Calculated properties

DFT-HSE06 run on O7Sb3Ta [P2_1, monoclinic] finished: minimum vertical separation between the two lowest conduction bands near the CBM (HSE06, up to 5 eV) = 0.22 eV